Formula; Space group; System; Method; Remark; Result
pyrite-type SiN2; -; uniaxial [110] strain of +1%; MACE-MPA-0+D3(BJ) (machine-learned potential); -; "strain-induced change in total energy 1.280 meV/atom; σ (uniaxial, tension positive) 5.538 GPa"
Pt9AuSn2; P4/mmm; +2% biaxial strain in the (001) plane; HSE06; doubtful; strain-induced change in total energy 4.973 meV/atom
4H hexagonal Ag; -; under +1.5% shear between [1-100] and [11-20]; EAM (force field); -; "strain-induced change in total energy 0.322 meV/atom; shear stress component 0.402 GPa"
wurtzite MgSe; -; under biaxial strain of -1.5% in the (10-10) plane; r2SCAN+rVV10; -; "strain-induced change in total energy 2.671 meV/atom; ⟨σ_∥⟩ (tension positive) -1.067 GPa"
B4P3N; No. 44; +3% (010) biaxial strain, out-of-plane dimension fixed; LDA; -; "strain-induced change in total energy 44.56 meV/atom; ⟨σ_∥⟩ (tension positive) 15.95 GPa"
TaNbMn2Ni4; No. 123; uniaxial [001] strain of -0.5%; MACE-MPA-0 (machine-learned potential); -; "strain-induced change in total energy 0.135 meV/atom; σ (uniaxial, tension positive) -0.728 GPa"
Cu2CaGeTe4; No. 121; -2.4% (100) biaxial strain, out-of-plane dimension fixed; GAM; -; "strain-induced change in total energy 9.104 meV/atom; ⟨σ_∥⟩ (tension positive) -1.767 GPa"
WInO4; No. 164; under biaxial strain of -2% in the (10-10) plane; r2SCAN; -; "strain-induced change in total energy 3.446 meV/atom; ⟨σ_∥⟩ (tension positive) -1.285 GPa"
VTe; No. 63; under biaxial strain of +1% in the (001) plane; MACE-MPA-0+D3(BJ) (machine-learned potential); -; "strain-induced change in total energy 1.440 meV/atom; ⟨σ_∥⟩ (tension positive) 1.147 GPa"
Ga4AlPAs4; No. 160; -2.25% (0001) biaxial strain, out-of-plane dimension fixed; GFN1-xTB (tight binding); -; "strain-induced change in total energy 11.34 meV/atom; ⟨σ_∥⟩ (tension positive) -3.713 GPa"
PdAu3Sn6; No. 156; under biaxial strain of -0.8% in the (0001) plane; PBEsol; -; "strain-induced change in total energy 1.370 meV/atom; ⟨σ_∥⟩ (tension positive) -0.977 GPa"
Zn3CdO2S2; No. 5; +3% (001) biaxial strain, out-of-plane dimension fixed; PET-OMAD-S+D3(BJ) (machine-learned potential); -; "strain-induced change in total energy 18.29 meV/atom; ⟨σ_∥⟩ (tension positive) 5.828 GPa"